First-principles data

Crystal  Space group  Case  Method  Result
MgAgAs-type AuScSn  -  -  r2SCANh  ΔEf -0.9 eV atom⁻¹
Rb5NdO4  Pmmn  -  r2SCAN+rVV10  CBM effective mass 0.47 m_0
orthorhombic Co2GaZr2  Immm  -  r2SCAN  real part of the relative permittivity at 633 nm -0.21; optical dielectric constant (imaginary part, 633 nm) 20
alpha-ZrNCl  Pmmn  -  r2SCAN+D3(BJ)  a-axis lattice constant 3.535 Å; unit-cell edge length b 4.120 Å; c-axis length 8.065 Å; D_calc 3.978 g/cc; average nearest-neighbour interatomic distance 2.297 Å
Ba5Nb4O15  P-3m1  holes  HSE06 + spin-orbit coupling  S (900 K, doping 1e+18 cm⁻³) 836 uV/K; S (900 K, doping 1e+19 cm⁻³) 638 uV/K; S (900 K, doping 1e+20 cm⁻³) 440 uV/K; S (900 K, doping 1e+21 cm⁻³) 240 uV/K
tetragonal FeIrPd6  P4/mmm  -  MACE-MPA-0 (machine-learned potential)  volume 15 Å³ per atom
ZrNi3(10-10) on Ga2AsP(100) [zincblende (110)]  -  -  r2SCAN+rVV10  shortest distance across the interface 2.10 Å; interface dipole barrier 0.33 eV
C14H14MnN10  P21/c  (100) surface, ending in H (out of HN) over C, N, H, C, C, H, H, C, C, H, C, C, H, H, N, N, H, H, C, C, H, C, C, H, H, C, C, H, N, C, N, N, HN and Mn, from the bulk band edges  HSE06  surface ionization potential (IP) 5.3 eV